{"formula": "HfTi2GeO8", "sg": "Cmmm", "xc": "r2SCAN meta-GGA", "calculated density [g/cm^3]": 6.167, "average nearest-neighbour interatomic distance [Å]": 1.940, "lattice constant a [Å]": 6.484, "cell parameter along the b axis [Å]": 6.542, "unit-cell edge length c [Å]": 6.028, "average of the 6 shortest interatomic distances from the Ti site [Å]": 1.969}
{"formula": "Ge28Te22Se7S43 glass", "xc": "r2SCAN+rVV10", "remark": "a learned potential made the glass", "mass density (ρ) [g/cm^3]": 3.73}
{"formula": "Li2BeGeO4", "sg": "I-4", "xc": "r2SCAN meta-GGA", "calculated density [g/cm^3]": 3.56, "formation energy with respect to competing phases [meV/atom]": 18, "E_coh [eV per atom]": 5.13}
{"formula": "amorphous Si75Al25 oxynitride with 71% N", "xc": "r2SCAN+rVV10", "remark": "a learned potential made the glass", "mass density (ρ) [g/cm^3]": 2.933, "modulus of elasticity in tension [GPa]": 200.836, "avg. CN of cations": 4.052, "avg. bond length [Å]": 1.756, "formation energy [eV per atom]": -1.618}
{"formula": "Zr2NbSi2", "sg": "P4/mbm", "xc": "r2SCAN meta-GGA", "calculated density [g/cm^3]": 6.20, "formation energy with respect to competing phases [meV/atom]": -12, "E_coh [eV per atom]": 6.34, "N(EF) [per eV per atom]": 0.36}
{"formula": "Ba15SrMn8I48", "sg": "P1", "xc": "r2SCAN+U+rVV10", "calculated density [g/cm^3]": 5.04, "formation energy with respect to competing phases [meV/atom]": 4}
{"formula": "InBrCl2", "sg": "C2/c", "xc": "r2SCAN+rVV10", "calculated density [g/cm^3]": 3.93, "formation energy with respect to competing phases [meV/atom]": 4, "E_coh [eV per atom]": 2.97}
{"formula": "amorphous Ti44Si33Ta23 oxide", "xc": "r2SCAN+rVV10", "remark": "a learned potential made the glass", "mass density (ρ) [g/cm^3]": 4.22}
{"formula": "95.8TiO2·4.2La2O3 glass", "xc": "r2SCAN+rVV10", "remark": "a learned potential made the glass", "mass density (ρ) [g/cm^3]": 4.190, "modulus of elasticity in tension [GPa]": 116.469, "avg. CN of cations": 5.851, "avg. bond length [Å]": 2.004, "formation energy [eV per atom]": -3.347}
{"formula": "S", "sg": "Cmcm", "measured": "S (S8 molecular solid, Fddd): density 2.07 g/cm³ (298 K)", "xc": "r2SCAN+D3(BJ)", "calculated density [g/cm^3]": 2.230, "average nearest-neighbour interatomic distance [Å]": 1.881, "lattice constant a [Å]": 9.512, "cell parameter along the b axis [Å]": 5.196, "unit-cell edge length c [Å]": 3.864, "mean distance between the S site and its first-shell neighbors [Å]": 1.881}
{"formula": "Ta7WGe8As8", "sg": "P4mm", "xc": "r2SCAN meta-GGA", "calculated density [g/cm^3]": 10.83, "formation energy with respect to competing phases [meV/atom]": 63, "E_coh [eV per atom]": 5.22, "N(EF) [per eV per atom]": 0.25}
{"formula": "amorphous Si0.45Y0.39Ta0.16OxNy (N/(N+O) = 0.25)", "xc": "a learned potential", "mass density (ρ) [g/cm^3]": 4.726, "atomic number density [atoms/nm³]": 74.463, "cation coordination number (average)": 5.242}
{"formula": "CsRb3Cd4O2Te4", "sg": "P1", "xc": "r2SCAN meta-GGA", "calculated density [g/cm^3]": 5.141, "average nearest-neighbour interatomic distance [Å]": 2.607, "lattice constant a [Å]": 7.264, "cell parameter along the b axis [Å]": 7.895, "unit-cell edge length c [Å]": 9.124, "average of the 3 shortest interatomic distances from the Te site [Å]": 2.907}
{"formula": "Ge16Sb19Te22S43 glass", "xc": "r2SCAN+rVV10", "remark": "a learned potential made the glass", "mass density (ρ) [g/cm^3]": 4.18}
{"formula": "RbFe(SeO4)2", "sg": "P321", "xc": "r2SCAN+U", "calculated density [g/cm^3]": 3.68}
{"formula": "La3MgAl8", "sg": "R3m", "xc": "r2SCAN meta-GGA", "calculated density [g/cm^3]": 4.21}
{"formula": "LaCu2O4", "sg": "Pmmm", "xc": "r2SCAN+U", "calculated density [g/cm^3]": 5.84, "formation energy with respect to competing phases [meV/atom]": 48}
{"formula": "Ge32Si10Te36.5Se21.5 glass", "xc": "a learned potential", "mass density (ρ) [g/cm^3]": 4.686, "atomic number density [atoms/nm³]": 31.487, "average coordination number": 2.874}
{"formula": "glassy W37Mo26Fe20Si17", "xc": "r2SCAN meta-GGA", "remark": "a learned potential made the glass; some cells are partly ordered", "mass density (ρ) [g/cm^3]": 12.4}
{"formula": "La2Sb", "sg": "P4/nmm", "measured": "La2Sb (I4/mmm): density 6.87 g/cm³ (298 K, X-ray density)", "xc": "r2SCAN meta-GGA", "calculated density [g/cm^3]": 6.608, "average nearest-neighbour interatomic distance [Å]": 3.320, "lattice constant a [Å]": 4.684, "unit-cell edge length c [Å]": 9.154, "mean distance between the La site and its first-shell neighbors [Å]": 3.384}
{"formula": "Ag2Ta2Se5", "sg": "P21/c", "xc": "r2SCAN+rVV10", "calculated density [g/cm^3]": 8.07, "formation energy with respect to competing phases [meV/atom]": 27, "E_coh [eV per atom]": 4.70, "N(EF) [per eV per atom]": 0.36}
{"formula": "CaAl3C3", "sg": "P63/mmc", "xc": "r2SCAN meta-GGA", "calculated density [g/cm^3]": 2.95, "formation energy with respect to competing phases [meV/atom]": 161, "E_coh [eV per atom]": 5.25, "N(EF) [per eV per atom]": 0.50}
{"formula": "La5Sc4Ga4", "sg": "I4/m", "xc": "r2SCAN meta-GGA", "calculated density [g/cm^3]": 5.30}
{"formula": "Sr2Rh3ZnSb4", "sg": "P-4m2", "xc": "r2SCAN meta-GGA", "calculated density [g/cm^3]": 7.62}
{"formula": "Ca3In3SnBi2", "sg": "P-62m", "xc": "r2SCAN+rVV10", "remark": "elastically unstable", "calculated density [g/cm^3]": 6.22}
{"formula": "chalcopyrite-ordered Ga2SbAs", "xc": "r2SCAN+rVV10", "calculated density [g/cm^3]": 5.51, "formation energy with respect to competing phases [meV/atom]": 17, "E_coh [eV per atom]": 3.29}
{"formula": "Sc2Ti2O7", "sg": "Fd-3m", "xc": "r2SCAN meta-GGA", "calculated density [g/cm^3]": 4.20, "E_coh [eV per atom]": 6.88}
{"formula": "75HfO2·21.2Y2O3·3.8Nb2O5 glass", "xc": "r2SCAN+rVV10", "remark": "a learned potential made the glass", "mass density (ρ) [g/cm^3]": 7.84}
{"formula": "Cr2Se3", "sg": "R-3c", "measured": "Cr2Se3 (M (monoclinic, I2/m), C2/m): density 5.8 g/cm³; Cr2Se3 (phase not stated): cohesive energy 3.47 eV per atom (heats of formation)", "xc": "r2SCAN+rVV10", "calculated density [g/cm^3]": 5.72, "E_coh [eV per atom]": 3.94}
{"formula": "TiGeMoS4", "sg": "Pbcm", "xc": "r2SCAN+rVV10", "calculated density [g/cm^3]": 4.52, "formation energy with respect to competing phases [meV/atom]": 145, "E_coh [eV per atom]": 4.83}
{"formula": "Si0.8Sc0.2O1.157N0.496 glass", "xc": "a learned potential", "mass density (ρ) [g/cm^3]": 2.782, "atomic number density [atoms/nm³]": 78.092, "cation coordination number (average)": 4.278}
{"formula": "glassy Zr71Au19Cu10", "xc": "r2SCAN meta-GGA", "remark": "a learned potential made the glass", "mass density (ρ) [g/cm^3]": 8.61}